DFT results

According to r2SCAN, hexagonal GaNi<sub>7</sub> (space group P-6m2, #187) has an interband ε2 (0.5 eV) of 138, an interband ε2 (0.75 eV) of 62, an interband ε2 (1 eV) of 43, an interband ε2 (1.25 eV) of 34, an interband ε2 (1.5 eV) of 27 and an interband ε2 (2 eV) of 22.